DFT results

| Crystal | Symmetry | Theory | Remark | Average altermagnetic spin splitting (HSE06) [eV] |
|---|---|---|---|---|
| monoclinic VPO$_4$·H$_2$O | C2/c | a test of r2SCAN+U's magnetic order (no splitting calculated) | - | 0.000 |
| monoclinic FFeH$_2$O$_2$ | C2 | a study of an altermagnet's splitting in HSE06 (with r2SCAN's k-mesh correction) | - | 0.046 |
| monoclinic rubidium copper trichloride | C2/c | a test of r2SCAN's magnetic order (no splitting calculated) | - | 0.000 |
| hexagonal Br$_3$CsTi | P6$_3$/mmc | a test of r2SCAN+U+rVV10's magnetic order (no splitting calculated) | - | 0.000 |
| orthorhombic AgBaO$_5$Ru | Imma | a test of r2SCAN's magnetic order (no splitting calculated) | - | 0.000 |
| tetragonal NiO$_4$Pr$_2$ | I4/mmm | a test of r2SCAN+U's magnetic order (no splitting calculated) | - | 0.000 |
| orthorhombic Cu$_2$Mn$_2$Se$_4$Zn | Fmm2 | a study of an altermagnet's splitting in HSE06 (with r2SCAN's k-mesh correction) | from a coarse k-mesh | 0.041 |
| Mn5H2F8 | Pbcn | HSE | - | 0.000 |
| orthorhombic Cl$_7$FeW | Ama2 | a test of r2SCAN+rVV10's magnetic order (no splitting calculated) | - | 0.000 |
| Ag3F4 | P21/c | a test of r2SCAN's magnetic order (no splitting calculated) | - | 0.000 |
| SrRuOF4 | C2/c | a test of r2SCAN's magnetic order (no splitting calculated) | - | 0.000 |
| monoclinic CuF$_6$Mn$_2$ | P2$_1$/c | a study of an altermagnet's splitting in HSE06 (with r2SCAN+U's k-mesh correction) | from a coarse k-mesh | 0.061 |
| monoclinic CoK$_2$O$_2$ | P2$_1$/c | a test of r2SCAN's magnetic order (no splitting calculated) | - | 0.000 |
| RuO4 | C2/c | a test of r2SCAN's magnetic order (no splitting calculated) | - | 0.000 |
| monoclinic Cl$_2$F$_2$Ru | P2$_1$/c | a test of r2SCAN+rVV10's magnetic order (no splitting calculated) | - | 0.000 |
| cubic O$_7$P$_2$Tc | Pa$\bar{3}$ | a study of an altermagnet's splitting in HSE06 (with r2SCAN's k-mesh correction) | from a coarse k-mesh | 0.008 |
| orthorhombic O$_3$ThV | Pnma | a study of an altermagnet's splitting in HSE06 (with r2SCAN+U's k-mesh correction) | from a coarse k-mesh | 0.009 |
| orthorhombic tungsten tetrachloride | Fdd2 | a study of an altermagnet's splitting in HSE06 (with r2SCAN+U+rVV10's k-mesh correction) | - | 0.066 |
| monoclinic Cu$_2$GeMn$_2$S$_5$ | C2 | a study of an altermagnet's splitting in HSE06 (with r2SCAN's k-mesh correction) | from a coarse k-mesh | 0.039 |
| orthorhombic Cs$_2$MnSe$_2$ | Ibam | a test of r2SCAN+rVV10's magnetic order (no splitting calculated) | - | 0.000 |
| orthorhombic bismuth chromite | Pnma | a study of an altermagnet's splitting in HSE06 (with r2SCAN's k-mesh correction) | from a coarse k-mesh | 0.045 |